Fe<sub>21</sub>In<sub>2</sub>B<sub>6</sub> (Fm-3m)
functional: PBE
remark: another spin order may be lower
magnetic moment per formula unit: 43.30 μB